First-principles data

Q: What does our DFT code (LDA) give for the 1:1:1 F/H/OLi-terminated Si(111) surface (ε = −3%) (remark: counted from the hydrogen-terminated face)?
A: The additional surface stress is 0.134 N/m.

Task: estimate the r2SCAN+rVV10 result for half-Heusler BiPdPr.
Answer: crystal density 9.54 g cm⁻³ and formation energy ΔEcp relative to the most competing phases -107 meV per atom

Task: estimate the an independent-particle absorption spectrum (r2SCAN+rVV10, shifted to HSE06's gap) result for Na2TeI2Cl4 in Pnnm.
Answer: birefringence at a wavelength of 589 nm 3.587, refractive index at a wavelength of 589 nm 4.54 and calculated absorption onset relative to the band gap 0.00 eV

Task: estimate the HSE06 result for BaAu2Te2 in Pnma.
Answer: calculated smallest valence-to-conduction band separation at the same k-point 0.85 eV

Task: estimate the Boltzmann equation in r2SCAN result for rhombohedral AlLaO3 in R-3c (temperature: 300).
Answer: average κL (r2SCAN, 300 K) 10.0 W/m-K
Measurements on AlLaO3 (R-3c) find a thermal conductivity of 32 W/(m K) (single crystal, substrate at superconducting YBCO bolometer operating temperature).

Task: estimate the VASP (PBEsol with hybrid band edges) result for GaSb doped to 10^19.95 cm⁻³ with zinc, grown at 700 °C in 10^−3 bar of hydrogen with the anion chemical potential a fraction 0.75 of the way from the anion-poor to the anion-rich limit, and subsequently annealed at 500 °C.
Answer: log10 hole carrier concentration (cm-3) 19.95, EA − EV 0.0107 eV, log₁₀ of the solubility C_sol in cm⁻³ 20.42 and solute supersaturation Δμ -0.276 eV

Q: What does r2SCAN+rVV10 give for F4O12Te7 in P1?
A: The average volume per atom is 15.7 Å³ per atom.

Task: estimate the r2SCAN, of the electrons alone, at long wavelengths result for BiTbTe3 in R3m.
Answer: birefringence δ 0.551 and refractive index 3.654

Task: estimate the HSE06 result for BaPbF4 in P4/mmm.
Answer: calculated smallest valence-to-conduction band separation at the same k-point 6.39 eV, calculated SOC-corrected band gap 5.05 eV, crystal density 6.22 g cm⁻³ and formation energy ΔEcp relative to the most competing phases 6 meV per atom

Q: What does r²SCAN give for Ti2RuCu in P4/mmm?
A: The density of states within about 0.2 eV of the Fermi energy is 0.921 states/eV per atom, the mean magnitude of the group velocity on the Fermi surface is 2.673 10⁵ m/s, the polycrystalline shear modulus in the Voigt-Reuss-Hill approximation is 69.85 GPa, the Young's modulus (Voigt–Reuss–Hill average) is 185.5 GPa, the C11 is 286.7 GPa and the C12 is 140.8 GPa.

Task: estimate the r²SCAN result for Cl8Mg3Na2 in R-3m (remark: without LO-TO splitting).
Answer: highest phonon wavenumber at q = 0 (without LO–TO splitting) 337 cm-1

Q: What does PBE give for B4CeFe4 in P42/n?
A: The crystal density is 7.25 g cm⁻³, the formation energy ΔEcp relative to the most competing phases is -79 meV per atom, the cohesion energy is 5.95 eV per atom and the density of states at the Fermi level is 0.08 per eV per atom.

Task: estimate the PET-OMat-S (machine-learned potential) result for Mg2SSe2Sn in I4mm.
Answer: lowest zone-center optical phonon frequency (negative if imaginary) -84.82 cm-1

Q: What does PBEsol give for Li2CP2 in I4/mmm?
A: The lowest zone-center optical phonon frequency (negative if imaginary) is 82.11 cm-1.

Q: What does HSE06 give for AsNaRb2 in Cmcm?
A: The average volume per atom is 38.4 Å³ per atom.

Task: estimate the PBEsol result for AlCu2Sc in Fm-3m.
Answer: average volume per atom 14.4 Å³ per atom